Calculated properties

AlGa2Te3 (C2/m, No. 12)
functional: r²SCAN+rVV10
cV(298 K): 0.257 J g⁻¹ K⁻¹

NiAg2GeS4 (P1, No. 1)
functional: DFT (r2SCAN)
cV(298 K): 0.383 J g⁻¹ K⁻¹